DFT results

Ga₂GeO₄ (space group Ama2) by r²SCAN → vibrational contribution to the free energy at 50 K 66 meV atom⁻¹, vibrational contribution to the free energy at 100 K 64 meV atom⁻¹, vibrational contribution to the free energy at 200 K 53 meV atom⁻¹, vibrational contribution to the free energy at 298 K 35 meV atom⁻¹, vibrational contribution to the free energy at 600 K -58 meV atom⁻¹, vibrational contribution to the free energy at 1000 K -235 meV atom⁻¹
ordered Sn₀.₇₅Ge₀.₂₅Te (space group R3m) by r²SCAN+rVV10 → atomic volume 31 Å^3/atom
Ge5Si2 (space group Cm), neutral Ge vacancy (site 7 of 10), 42-atom cell, Ge-rich by GGA-PBEsol (remark: doubtful) → ΔE_f 2.5 eV
CdGeN2 (space group I-42d), Cd on Ge's site by HSE → donor level (0/+1) above E_v 0.83 eV, donor level (0/+1) below E_c 1.19 eV, acceptor level (−1/0) above E_v 1.01 eV, acceptor level (−1/0) below E_c 1.01 eV, double acceptor level (−2/−1) above E_v 1.40 eV, double acceptor level (−2/−1) below E_c 0.63 eV